r2SCAN meta-GGA predicts that AlGa5Mg (No. 123) has an enthalpy of formation of 0.03 eV per atom. r²SCANh gives rock-salt LaTe (Fm-3m) an enthalpy of formation of -1.89 eV per atom. Experimentally, it has a formation enthalpy of -279.2 kJ/mol (298 K, Knudsen effusion mass spectrometry). r2SCAN meta-GGA predicts that cubic perovskite neodymium aluminate (No. 221) has an enthalpy of formation of -3.56 eV per atom. Experiment gives NdAlO3 (perovskite, R-3c) a formation enthalpy of -1794.1 kJ/mol (298 K). r2SCAN meta-GGA predicts that BiAu2Ho5 (No. 140) has an enthalpy of formation of -0.82 eV per atom.